Mg2(BO3)(OH) (P21) by derived from the RPA on the volume (on r2SCAN's orbitals) → ρ_RPA 2.03 g/cc